First-principles data

CoSrN3 [C2/m]
functional: r2SCAN
electron effective mass: 6.30 m₀